| Crystal | Symmetry | Method | Result |
|---|---|---|---|
| tetragonal CaIrSi3 | I4mm, No. 107 | PBEsol | volume of the conventional unit cell 170.9 Å³; number of atoms in the cell 10 |
| tetragonal PbSnTe2 | P4/mmm, No. 123 | r2SCAN | unit-cell volume (4 atoms) 134.7 Å³ |
| trigonal AgScS2 | P3121, No. 152 | r2SCAN | volume of the unit cell 237.2 Å³; number of atoms in the cell 12 |
| rhombohedral Au3PdSn3 | R-3, No. 148 | PET-OMat-S (machine-learned potential) | unit-cell volume (hexagonal axes) 984.6 Å³; number of atoms in the cell 42; volume per atom 23.44 Å³ |
| ZrHfO4 | I41/a | PBEsol | cell volume 262.7 Å³; number of formula units Z 4; volume per atom 10.94 Å³ |
| Sn2Sc2S5 | P-3m1 | rVV10 | unit-cell volume (9 atoms) 210.9 Å³; volume per atom 23.44 Å³ |
| tetragonal LaNbO4 | P-4m2, No. 115 | MACE-MPA-0 (machine-learned potential) | cell volume V 76.52 Å³; number of formula units Z 1; volume per atom 12.75 Å³ |
| orthorhombic RbK2LiGe2Si2 | Pmmn, No. 59 | r2SCAN | unit cell volume 485.4 Å³; number of formula units Z 2 |
| tetragonal AlSbO4 | I41md, No. 109 | r2SCAN | unit-cell volume (Z = 4) 245.0 Å³ |
| 3R-TaS2 | - | r2SCAN+D3(BJ) | unit cell volume (hexagonal axes, Z = 3) 174.8 Å³; volume per atom 19.42 Å³ |
| monoclinic Sn2Pb7Si | Cm, No. 8 | PBEsol | unit cell volume 740.5 Å³; number of formula units Z 2; volume per atom 37.02 Å³ |
| rhombohedral MgCd3Pd6Si2 | R3m, No. 160 | PET-MAD-S 1.6 (machine-learned potential) | unit cell volume (hexagonal axes) 590.1 Å³; number of atoms in the cell 36; volume per atom 16.39 Å³ |
| fcc Na | - | r2SCAN | volume of the conventional unit cell 148.1 Å³; number of atoms in the cell 4 |
| cubic Ca3ZnO4 | Pm-3m, No. 221 | MACE-MPA-0+D3(BJ) (machine-learned potential) | cell volume V (Z = 1) 102.5 Å³ |
| MgHf2In3 | P4/mmm | r2SCAN | unit-cell volume (Z = 1) 130.2 Å³ |
| tetragonal CuNi5Zn2 | I4/mmm, No. 139 | PBEsol | conventional cell volume (Z = 2) 176.5 Å³; volume per atom 11.03 Å³ |
| Rb2Ba3Ag18 | R-3m | r2SCAN+rVV10 | unit-cell volume (hexagonal axes, Z = 3) 1681 Å³; volume per atom 24.36 Å³ |
| monoclinic MgSiS3 | C2/c, No. 15 | r2SCAN | conventional cell volume 796.7 Å³; number of formula units Z 8 |
| FeP4 | C2221 | r2SCAN | volume of the unit cell (20 atoms) 281.6 Å³ |
| MgSc2SiO6 | P-6m2 | PBE | cell volume V (Z = 1) 110.1 Å³; volume per atom 11.01 Å³ |
| trigonal Cd3Hg2Zn3S8 | P3m1, No. 156 | Stillinger-Weber (force field) | unit cell volume (16 atoms) 365.8 Å³ |
| orthorhombic Sc4HgSi4 | Pmmn, No. 59 | r2SCAN | unit-cell volume (18 atoms) 332.8 Å³; volume per atom 18.49 Å³ |
| hexagonal Ni2AsSb | P-6m2, No. 187 | PBEsol | unit cell volume 61.55 Å³; number of formula units Z 1 |
| rhombohedral InAl3AsSb3 | R3m, No. 160 | OFR2 | volume of the unit cell (hexagonal axes) 691.1 Å³; number of formula units Z 3 |